Computed values

AM05 run on TaPd(110) surface (P4/mmm), d_slab = 9.8 Å finished: work function = 3.9 eV
r2SCAN+rVV10+SOC run on nickel(II) telluride (NiTe) (R3m), (11-20) surface plane, d_slab = 15.5 Å (remark: doubtful: it includes the strain energy of another functional's geometry) finished: specific surface energy = 0.7 J m-2
r2SCAN run on In2GaAlP4 (Pm), -1% uniaxial strain along [010] finished: calculated smallest direct gap = 1.364 eV
r2SCAN run on Sc2In3 (Fdd2) finished: 3d-projected electron count per Sc site in the occupied bands = 1.8, centre of gravity of the occupied Sc 3d states with respect to the Fermi energy = -1.39 eV, 5s-projected electron count per In site in the occupied bands = 1.2, centre of gravity of the occupied In 5s states with respect to the Fermi energy = -5.64 eV, 5p-projected electron count per In site in the occupied bands = 2.3, centre of gravity of the occupied In 5p states with respect to the Fermi energy = -2.84 eV
r2SCAN+U run on LiCrGe2O6 (C2/c) finished: saturation magnetization = 0.31 T
r2SCAN+rVV10 run on C14H11ClN2OS (P-1) finished: magnitude of e²qQ/h at the S site = 33.0 MHz, maximum sulfur nuclear quadrupole resonance (NQR) frequency = 18.9 MHz, EFG Vzz (Cl) = 34.3 ×10²¹ V/m², ηQ(Cl) = 0.09, magnitude of e²qQ/h at the Cl site = 67.7 MHz, maximum chlorine nuclear quadrupole resonance (NQR) frequency = 33.9 MHz
r2SCAN run on Ca3Co(CN)3 (P6_3/m), at T = 300 K finished: 50% thermal conductivity accumulation frequency at 100 nm grain size = 71 1/cm, 90% thermal conductivity accumulation frequency at 100 nm grain size = 199 1/cm
HSE06 + spin-orbit coupling run on BaLaAuSeS2 (Cmcm), electrons finished: largest ratio of power factor to scattering time at 300 K with a thermopower of at least 100 μV/K in magnitude = 6.0 ×10¹⁰ W/(m K² s)
r2SCAN run on Be3Ti4N6(10-17) surface (R3m) finished: specific surface energy = 1.8 J m-2
r2SCAN run on IGZO (InGaZnO4) (P2/m), F–F complex (F_i–F_i), modeled as an ordered alloy (remark: F_i can rearrange into a lower defect) finished: pair binding energy for (F_i-F_i)^0 formed from F_i^0 + F_i^0 (positive = bound) = 1.92 eV, pair binding energy for (F_i-F_i)^-2 formed from F_i^-1 + F_i^-1 (positive = bound) = 0.47 eV
r2SCAN run on V5Si (Cmmm) finished: plasma energy = 3.17 eV, Fermi-surface rms average of vF = 2.56 ×10⁵ m/s, product of resistivity and mean free path = 13.8 ×10⁻¹⁶ Ω m², ωp,min = 2.70 eV, Drude plasma energy (maximum over directions) = 3.88 eV, ρλ along the most favorable axis = 9.02 ×10⁻¹⁶ Ω m²
HSE06 run on Sr2P2O2Se3 (C2/m) finished: calculated smallest direct gap = 1.534 eV